First-principles data

## orthorhombic MoNi<sub>2</sub>Pt<sub>5</sub> (Pbam)
DFT-r2SCAN results
cell volume per atom: 14.2 A^3/atom

## trigonal BaNiCuSi (P-3m1)
DFT-r2SCAN results
cell volume per atom: 20.5 A^3/atom

## monoclinic TiRh<sub>2</sub> (P2/m)
DFT (LDA) results
cell volume per atom: 13.7 A^3/atom

## rhombohedral Ca<sub>4</sub>NiSe<sub>5</sub> (R-3m)
MACE-MPA-0 (machine-learned potential) results
cell volume per atom: 24.2 A^3/atom

## tetragonal AgNiTe (P4/nmm)
DFT-r2SCAN results
cell volume per atom: 18.6 A^3/atom

## orthorhombic Zr<sub>6</sub>WIr<sub>5</sub> (Immm)
DFT-r2SCAN results
cell volume per atom: 17.9 A^3/atom

## tetragonal lithium nickel dioxide (I-4m2)
r2SCAN+U results
cell volume per atom: 8.3 A^3/atom

## monoclinic Sn<sub>2</sub>SiC (Cm)
DFT-PBEsol results
remark: doubtful: it relaxed to a cell whose proportions differ from the given one's by over 8%
cell volume per atom: 21.2 A^3/atom